Calculated properties

| crystal | space group | system | functional | remark | result |
|---|---|---|---|---|---|
| AgCu3Mo2Ni2 | P4mm | - | DFT-LDA | - | DOS within ~0.2 eV of E_F 0.728 states/eV per atom |
| Pb2Se3 | R-3c | +0.5% biaxial strain parallel to (0001) | TM | - | DOS within ~0.2 eV of E_F 0.841 states/eV per atom |
| NiRhRuTa | Pmmm | - | WC | - | DOS within ~0.2 eV of E_F 0.863 states/eV per atom; mean magnitude of the group velocity on the Fermi surface 3.429 10⁵ m/s |
| PuRh3 | Pm-3m | +1% biaxial strain in the (110) plane | MS-B86bl | - | DOS within ~0.2 eV of E_F 4.383 states/eV per atom; mean magnitude of the group velocity on the Fermi surface 1.001 10⁵ m/s; elastic strain energy 3.645 meV/atom; average in-plane stress (tensile positive) 3.372 GPa |
| AuIn3Sr2 | Cm | - | HISS | - | DOS within ~0.2 eV of E_F 0.360 states/eV per atom |
| BiPb2Sr | P4/mmm | -1.6% biaxial strain parallel to (110) | OFR2 | - | DOS within ~0.2 eV of E_F 0.581 states/eV per atom; mean magnitude of the group velocity on the Fermi surface 6.069 10⁵ m/s; elastic strain energy 4.227 meV/atom; average in-plane stress (tensile positive) -1.228 GPa |
| MoSiW2 | Ama2 | - | DFT-LDA | doubtful | DOS within ~0.2 eV of E_F 0.438 states/eV per atom |
| Ca2Rh | I4/mcm | - | r2SCAN meta-GGA | - | DOS within ~0.2 eV of E_F 0.551 states/eV per atom; direction-averaged Drude plasma frequency 4.408 eV; unscreened plasma energy in the basal plane 3.961 eV; intraband plasma energy for polarisation parallel to the c axis 5.188 eV; ⟨ρλ⟩ (orientational average) 15.43 10⁻¹⁶ Ω m²; (ρλ)_ab 17.66 10⁻¹⁶ Ω m² |
| BaInPt2Sn | P2_1/m | - | r²SCAN+SOC | - | DOS within ~0.2 eV of E_F 0.555 states/eV per atom |
| In3SbTe2 | Immm | at 2 GPa | HSE06 hybrid DFT | - | DOS within ~0.2 eV of E_F 0.245 states/eV per atom |
| Rh7V | Fm-3m | - | HISS | - | DOS within ~0.2 eV of E_F 0.746 states/eV per atom |
| CdO4Sn3 | Amm2 | +1% biaxial strain parallel to (001) | v2-sregTM | - | DOS within ~0.2 eV of E_F 0.045 states/eV per atom |
| MgO2Sc6Zn | Fm-3m | - | r²SCAN+D3(BJ) | - | DOS within ~0.2 eV of E_F 0.471 states/eV per atom |
| F2NiO2Sr2 | I4/mmm | - | WC | - | DOS within ~0.2 eV of E_F 0.405 states/eV per atom; electron spin polarization in an energy window around E_F -67.63 %; largest local magnetic moment (spin contribution) 0.642 μB |
| Ag2CdCe | Fm-3m | - | r2SCAN meta-GGA | - | DOS within ~0.2 eV of E_F 0.989 states/eV per atom; mean magnitude of the group velocity on the Fermi surface 3.710 10⁵ m/s; electron spin polarization in an energy window around E_F 8.47 %; largest local magnetic moment (spin contribution) 1.056 μB |
| Ca2CrO4 | I4/mmm | sheared by +3% between the [110] and [001] axes | DFT-LDA | - | DOS within ~0.2 eV of E_F 0.331 states/eV per atom; electron spin polarization in an energy window around E_F 85.03 %; largest local magnetic moment (spin contribution) 1.584 μB |